Simulation summary

r2SCAN+rVV10 predicts that Ca4Ni3Bi8 [P-4m2] has a real part of the dielectric function at 633 nm of -8.8 and a dielectric loss factor ε″ at 633 nm wavelength of 7.9.
PET-OMat-S (machine-learned potential) predicts that KNbO₂ [R3m] has a Voigt–Reuss–Hill shear modulus of 74.07 GPa, a Young's modulus (Voigt–Reuss–Hill average) of 187.0 GPa, an elastic constant C11 of 271.1 GPa, an elastic constant C12 of 96.34 GPa, an elastic constant C13 of 39.35 GPa and an elastic constant C33 of 288.6 GPa.
r²SCAN predicts that La₂Y₃Ru₂ [C2/m] has an unscreened Drude plasma energy of 2.36 eV, a lowest of the three principal unscreened plasma energies of 1.84 eV, a lowest plasmon energy of 11.29 eV, an α_s (opaque sample) of 42 %, a luminous transmittance of a 10 nm thick film of 22 % and a width of the hyperbolic frequency range of 0.00 eV.
r2SCAN+U predicts that SrNiF₅ [P2₁/c] has a hull distance of 15 meV atom⁻¹ and a density ρ of 4.50 g cm⁻³.